Computed values

[DFT-PBEsol] Co3Fe [I4/mmm]: lowest optical phonon frequency at Γ (imaginary shown as negative) = 203.3 cm⁻¹
[DFT-r2SCAN] Cd3Sn [Pm-3m]: lowest optical phonon frequency at Γ (imaginary shown as negative) = 43.45 cm⁻¹